First-principles data

Crystal  Space group  Method  Result
Hf3Ni  Cmcm  r2SCAN  distance to the convex hull 15 meV atom⁻¹; atomisation energy per atom 6.17 eV/atom; density of states at the Fermi level 1.10 per eV per atom; bare electronic specific heat coefficient γ 10.36 mJ/(mol K²); density 12.87 g/cc; DFT+SOC formation energy -0.240 eV/atom
rhombohedral Al2CaAs2  R-3m  PBEsol  third-law entropy at 298.15 K 149.55 J/(mol K)